B2C2Sm (P4/mbm, No. 127) | DFT (r2SCAN) | superconducting temperature at other mu star without 4f moments (0.10) 3.0 K | superconducting temperature at other mu star without 4f moments (0.16) 0.71 K